DFT results

Within GGA-PBE, Cl2Ti [Fm-3m] is found to have a conventional cell volume (12 atoms) of 245.1 Å³ and a volume per atom of 20.43 Å³.
O3SrTi [R-3] was studied in MACE-MPA-0 (machine-learned potential), where its unit cell volume (hexagonal axes) equals 406.6 Å³ and its number of formula units Z equals 6.
Within GGA-PBE, In7Sb5As2 [R3m] is found to have a unit-cell volume (hexagonal axes, 42 atoms) of 1470 Å³ and a volume per atom of 35.00 Å³.
Within r²SCAN+rVV10, GeTe2Tl [P2_1/c] is found to have a conventional cell volume (Z = 4) of 566.9 Å³.
Sc2Mo4Al3C3 [Cmcm] was studied in GGA-PBE, where its unit-cell volume equals 685.4 Å³ and its number of atoms in the cell equals 48.
Co6Ge2Si [P-62m] was studied in optPBE-vdW, where its conventional cell volume equals 104.5 Å³ and its number of formula units Z equals 1.
PbI4 [I-42m] was studied in r²SCAN+D3(BJ), where its volume of the conventional unit cell equals 458.5 Å³ and its number of atoms in the cell equals 10.
Within GGA-PBEsol, AsC2SnZr4 [Amm2] is found to have a unit cell volume (Z = 2) of 269.5 Å³.
ORb [P6_3/mmc] was studied in LDA, where its unit cell volume equals 149.8 Å³, its number of atoms in the cell equals 8 and its volume per atom equals 18.72 Å³.
Within GGA-PBEsol, MgO7Zn6 [R3m] is found to have a unit-cell volume (hexagonal axes, Z = 3) of 497.6 Å³.
PdSi [F-43m] was studied in GGA-PBE, where its unit cell volume equals 162.4 Å³ and its number of atoms in the cell equals 8.
B2MnO6Zr [R-3] was studied in r²SCAN+U, where its cell volume V (hexagonal axes, Z = 3) equals 312.6 Å³.